Calculated properties

## OsSbSe (space group P21/c)
HSE06 + spin-orbit coupling results
intrinsic Seebeck coefficient at 900 K with DOS scattering: 405 μV K⁻¹

## Hf2TlC (space group P63/mmc)
r2SCAN + spin-orbit coupling results
remark: The undoped crystal's own electrons and holes change the coefficient by 10 μV/K or more up to 10²¹ per cm³ at 300 K, up to 10²¹ at 600 K and up to 10²¹ at 900 K, and the second set's often at heavier doping and lower temperature too. Those values hang on the overlap, and on giving electrons and holes the same relaxation time. r2SCAN can close a real gap. HSE06 gives these bands no gap
intrinsic Seebeck coefficient at room temperature with DOS scattering: -6 μV K⁻¹
intrinsic Seebeck coefficient at 600 K with DOS scattering: -9 μV K⁻¹
intrinsic Seebeck coefficient at 900 K with DOS scattering: -9 μV K⁻¹